When Ti<sub>2</sub>Ag<sub>3</sub>F<sub>14</sub> (P-1) is calculated with r2SCAN+U, the cell volume V is 370.1 Å³ and the number of formula units Z is 1.
When K<sub>2</sub>GeAs<sub>2</sub> (Ibam) is calculated with hybrid DFT (HSE06), the cell volume V (20 atoms) is 623.4 Å³ and the volume per atom is 31.17 Å³.